crystal & symmetry & case & theory & remark & result \\
\hline
Zr2Pt2GaBi & I-42d & v_Bi & r²SCAN with HSE06 band edges & further charges may be stable & E(−/0) - E_VBM 0.71 eV; E_CBM - E(−/0) 0.54 eV; E(2−/−) - E_VBM 0.90 eV; E_CBM - E(2−/−) 0.35 eV; E(3−/2−) - E_VBM 1.15 eV; E_CBM - E(3−/2−) 0.10 eV \\
Ge(TeO3)2 & P21/c & interstitial Te & r²SCAN with HSE06 band edges & further charges may be stable & E(2+/4+) - E_VBM 0.99 eV; E_CBM - E(2+/4+) 4.38 eV; E(+/2+) - E_VBM 2.54 eV; E_CBM - E(+/2+) 2.84 eV; E(0/+) - E_VBM 2.65 eV; E_CBM - E(0/+) 2.72 eV \\
C10H12CdN4O4 & P-1 & F_O, atomic position 2i: 0.13, 0.29, 0.89 & HSE06 hybrid DFT & further charges may be stable & E(−/+) - E_VBM 3.29 eV; E_CBM - E(−/+) 1.64 eV \\
MgCN2 & P63/mmc & v_N & r²SCAN with HSE06 band edges & - & E(0/+) - E_VBM 3.97 eV; E_CBM - E(0/+) 1.00 eV; E(−/0) - E_VBM 4.45 eV; E_CBM - E(−/0) 0.52 eV; E(2−/−) - E_VBM 4.64 eV; E_CBM - E(2−/−) 0.33 eV \\
Sr2ZnP2 & Cmc21 & H_i & DD-RSH-CAM & - & E(−/+) - E_VBM 0.95 eV; E_CBM - E(−/+) 0.72 eV \\
HfO2 & Pca21 & Sr_Hf-Sr_Hf associate & PBE0 & - & E(−/0) - E_VBM 1.30 eV; E(2−/−) - E_VBM 1.53 eV; E(4−/2−) - E_VBM 2.15 eV \\
LaSbS2Br2 & P21/c & Eu on La's site, site 4e at 0.38 0.62 0.26 & r²SCAN+rVV10 with HSE06 band edges & - & E(−/0) - E_VBM 1.20 eV; E_CBM - E(−/0) 1.79 eV \\
Mg2SnS4 & Pnma & interstitial H & DD-RSH-CAM & further charges may be stable & E(−/+) - E_VBM 2.70 eV; E_CBM - E(−/+) 1.18 eV \\
ordered InAs0.875P0.125 & F-43m & v_In, reduced coordinates (0.13, 0.13, 0.13), position 16e & HSE06 hybrid DFT & - & E(0/+) - E_VBM 0.53 eV; E_CBM - E(0/+) 0.00 eV \\
luzonite Ga3AlAs4 & P-43m & interstitial H & HSE06 hybrid DFT & - & E(−/+) - E_VBM 0.98 eV; E_CBM - E(−/+) 0.68 eV \\
ZnO & F-43m & O vacancy & HSE06 hybrid DFT & further charges may be stable & E(0/2+) - E_VBM 1.50 eV; E_CBM - E(0/2+) 0.91 eV \\
WO3 & P21/c & Sb_W & HSE06 hybrid DFT & - & E(−/0) - E_VBM 0.93 eV; E_CBM - E(−/0) 2.14 eV \\
chalcopyrite ZnGeAs2 & - & Sb_Ge & DD-RSH-CAM & further charges may be stable & E(0/+) - E_VBM 1.17 eV; E_CBM - E(0/+) 0.00 eV \\
Li6Ho(BO3)3 & P21/c & Si on B's site, site 4e at 0.06 0.62 0.69 & HSE06 hybrid DFT & 4f levels left out & E(−/+) - E_VBM 4.59 eV; E_CBM - E(−/+) 2.00 eV \\
3C-SiC & F-43m & C_Si-Al_Si associate & HSE06 hybrid DFT & - & E(0/+) - E_VBM 0.03 eV; E_CBM - E(0/+) 2.20 eV; E(−/0) - E_VBM 0.46 eV; E_CBM - E(−/0) 1.77 eV \\
SrAl2Sb2O7 & R32 & Li on Sr's site & DD-RSH-CAM & further charges may be stable & E(−/0) - E_VBM 1.57 eV; E_CBM - E(−/0) 4.11 eV \\
Sc3GaTe6 & Cmc21 & Ga_Te, 4a (0, 0.46, 0.8) & HSE06 hybrid DFT & further charges may be stable & E(+/3+) - E_VBM 0.23 eV; E_CBM - E(+/3+) 0.82 eV; E(0/+) - E_VBM 0.91 eV; E_CBM - E(0/+) 0.14 eV; E(−/0) - E_VBM 0.95 eV; E_CBM - E(−/0) 0.11 eV \\
Sr2CaP2 & Ibam & O_P & HSE06 hybrid DFT & - & E(0/+) - E_VBM 1.15 eV; E_CBM - E(0/+) 0.81 eV; E(−/0) - E_VBM 1.74 eV; E_CBM - E(−/0) 0.22 eV \\
wurtz-stannite Li2CdSnS4 & - & v_Li & r²SCAN with HSE06 band edges & further charges may be stable & E(−/0) - E_VBM 1.03 eV; E_CBM - E(−/0) 2.04 eV \\
ε-Ag2V4O11 & - & Sr_Ag & r²SCAN with HSE06 band edges & - & E(0/+) - E_VBM 1.87 eV; E_CBM - E(0/+) 0.03 eV \\
3R-WSe2 & R3m & N on Se's site, site 3a at 0 0 0.25 & r²SCAN+rVV10 with HSE06 band edges & - & E(−/0) - E_VBM 0.17 eV; E_CBM - E(−/0) 1.38 eV \\
ordered Hf0.5Zr0.5O2 & Pc & O_i-O_i associate, chemically ordered alloy & r2SCAN meta-GGA & the host may rearrange around O_i–O_i(+4); O_i–O_i(+4) may not be converged & E(2+/4+) - E_VBM -0.01 eV \\
HgBeSe2 & I-42d & v_Se & HSE06 hybrid DFT & - & E(0/2+) - E_VBM 0.92 eV; E_CBM - E(0/2+) 0.94 eV \\
CaO2 & C2/c & F_O & r²SCAN with HSE06 band edges & - & E(−/0) - E_VBM 1.94 eV; E_CBM - E(−/0) 3.23 eV \\